Calculated properties

According to r2SCAN-L, Cu2Cd2SSe3 (Cmmm) (remark: doubtful: it includes the strain energy of another functional's geometry) has a formation energy of -0.25 eV/atom.

At the r2SCAN meta-GGA level, CaPdIn4 (Cmcm) shows a formation energy of -0.53 eV/atom.

At the r2SCAN meta-GGA level, BaTeS2O8 (C2/m) shows a formation energy of -1.71 eV/atom.

At the r2SCAN+rVV10 level, YPO4 (P2_1/c) shows a formation energy of -3.33 eV/atom.